{"compound": "monoclinic Ir₂MgY₂", "space_group": "#15", "method": "r2SCAN meta-GGA", "real part of the dielectric function at 633 nm": 2.4, "imaginary part of the relative permittivity at 633 nm": 19}
{"compound": "monoclinic Ag₅SiTe₆", "space_group": "#12", "method": "r2SCAN+rVV10", "real part of the dielectric function at 633 nm": -1.0, "imaginary part of the relative permittivity at 633 nm": 8.4}
{"compound": "monoclinic IrCo₃Te₈", "space_group": "#12", "method": "r2SCAN+rVV10", "real part of the dielectric function at 633 nm": 3.3, "imaginary part of the relative permittivity at 633 nm": 20}
{"compound": "tetragonal ZnSrGe₃", "space_group": "#107", "method": "r2SCAN meta-GGA", "real part of the dielectric function at 633 nm": 5.4, "imaginary part of the relative permittivity at 633 nm": 14}
{"compound": "tetragonal MgY₂Si₂", "space_group": "#127", "method": "r2SCAN meta-GGA", "real part of the dielectric function at 633 nm": 11, "imaginary part of the relative permittivity at 633 nm": 18}
{"compound": "TiNi4Cu", "space_group": "F-43m", "method": "r2SCAN meta-GGA", "real part of the dielectric function at 633 nm": -10, "imaginary part of the relative permittivity at 633 nm": 23}
{"compound": "orthorhombic Ga₄Ca₃", "space_group": "#71", "method": "r2SCAN meta-GGA", "real part of the dielectric function at 633 nm": -0.79, "imaginary part of the relative permittivity at 633 nm": 21}
{"compound": "cubic Ni₄HfSc", "space_group": "#216", "method": "r2SCAN meta-GGA", "real part of the dielectric function at 633 nm": -19, "imaginary part of the relative permittivity at 633 nm": 24}
{"compound": "orthorhombic Bi₂PdBa", "space_group": "#63", "method": "r2SCAN+rVV10", "real part of the dielectric function at 633 nm": -1.1, "imaginary part of the relative permittivity at 633 nm": 13}
{"compound": "PrRuSi2", "space_group": "P21/m", "method": "r2SCAN meta-GGA", "real part of the dielectric function at 633 nm": 6.8, "imaginary part of the relative permittivity at 633 nm": 14}
{"compound": "orthorhombic Ir₅RhTi₂", "space_group": "#55", "method": "r2SCAN meta-GGA", "real part of the dielectric function at 633 nm": 21, "imaginary part of the relative permittivity at 633 nm": 38}
{"compound": "tetragonal AuYLa", "space_group": "#129", "method": "r2SCAN meta-GGA", "real part of the dielectric function at 633 nm": -3.9, "imaginary part of the relative permittivity at 633 nm": 21}
{"compound": "Mg2IrGa3", "space_group": "P63/mmc", "method": "r2SCAN meta-GGA", "real part of the dielectric function at 633 nm": 5.2, "imaginary part of the relative permittivity at 633 nm": 20}
{"compound": "tetragonal Hf₄GeP", "space_group": "#124", "method": "r2SCAN meta-GGA", "real part of the dielectric function at 633 nm": 4.0, "imaginary part of the relative permittivity at 633 nm": 22}
{"compound": "trigonal Zr₂O", "space_group": "#162", "method": "r2SCAN meta-GGA", "real part of the dielectric function at 633 nm": 6.6, "imaginary part of the relative permittivity at 633 nm": 19}
{"compound": "tetragonal Zn₃Au₄AgBa₂", "space_group": "#115", "method": "r2SCAN meta-GGA", "real part of the dielectric function at 633 nm": -7.8, "imaginary part of the relative permittivity at 633 nm": 17}
{"compound": "tetragonal Al₂In₂Sr", "space_group": "#139", "method": "r2SCAN meta-GGA", "real part of the dielectric function at 633 nm": 2.1, "imaginary part of the relative permittivity at 633 nm": 33}
{"compound": "orthorhombic MoVB₄", "space_group": "#71", "method": "r2SCAN meta-GGA", "real part of the dielectric function at 633 nm": -18, "imaginary part of the relative permittivity at 633 nm": 18}
{"compound": "tetragonal Ir₂NiFe", "space_group": "#139", "method": "r2SCAN meta-GGA", "real part of the dielectric function at 633 nm": -18, "imaginary part of the relative permittivity at 633 nm": 41}
{"compound": "trigonal InZr₃CN", "space_group": "#164", "method": "r2SCAN meta-GGA", "real part of the dielectric function at 633 nm": 2.0, "imaginary part of the relative permittivity at 633 nm": 21}
{"compound": "tetragonal Nb₂TaSi₂", "space_group": "#127", "method": "r2SCAN meta-GGA", "real part of the dielectric function at 633 nm": 0.30, "imaginary part of the relative permittivity at 633 nm": 23}
{"compound": "tetragonal GaZrSc₂", "space_group": "#123", "method": "r2SCAN meta-GGA", "real part of the dielectric function at 633 nm": -5.8, "imaginary part of the relative permittivity at 633 nm": 19}
{"compound": "Sr2Mg6Zn3", "space_group": "P-62m", "method": "r2SCAN meta-GGA", "real part of the dielectric function at 633 nm": -15, "imaginary part of the relative permittivity at 633 nm": 6.3}
{"compound": "hexagonal SnZnMg₁₄", "space_group": "#187", "method": "r2SCAN meta-GGA", "real part of the dielectric function at 633 nm": -33, "imaginary part of the relative permittivity at 633 nm": 15}
{"compound": "tetragonal GaZr₄Sb", "space_group": "#124", "method": "r2SCAN meta-GGA", "real part of the dielectric function at 633 nm": 4.1, "imaginary part of the relative permittivity at 633 nm": 20}
{"compound": "cubic Pt₃SrO₄", "space_group": "#223", "method": "r2SCAN meta-GGA", "real part of the dielectric function at 633 nm": 2.3, "imaginary part of the relative permittivity at 633 nm": 12}
{"compound": "tetragonal CuAg₂SbS₄", "space_group": "#121", "method": "r2SCAN meta-GGA", "real part of the dielectric function at 633 nm": 5.3, "imaginary part of the relative permittivity at 633 nm": 2.6}
{"compound": "orthorhombic IrSc₂CoO₈", "space_group": "#65", "method": "r2SCAN+U", "real part of the dielectric function at 633 nm": 2.8, "imaginary part of the relative permittivity at 633 nm": 9.8}
{"compound": "monoclinic Ag₅Cu₂La₄", "space_group": "#10", "method": "r2SCAN meta-GGA", "real part of the dielectric function at 633 nm": -6.6, "imaginary part of the relative permittivity at 633 nm": 11}
{"compound": "rhombohedral Zn₁₂Pd₅Ca₂", "space_group": "#166", "method": "r2SCAN meta-GGA", "real part of the dielectric function at 633 nm": -17, "imaginary part of the relative permittivity at 633 nm": 14}
{"compound": "Sn2SbO6", "space_group": "P42/mnm", "method": "r2SCAN meta-GGA", "real part of the dielectric function at 633 nm": 2.7, "imaginary part of the relative permittivity at 633 nm": 3.1}
{"compound": "LaPd5Ge2", "space_group": "Immm", "method": "r2SCAN meta-GGA", "real part of the dielectric function at 633 nm": -4.8, "imaginary part of the relative permittivity at 633 nm": 19}